Computed values

glassy Si0.79Al0.21O1.26N0.42 by DFT-r2SCAN (remark: a learned potential made the glass) => total dielectric constant (electronic + ionic) 5.47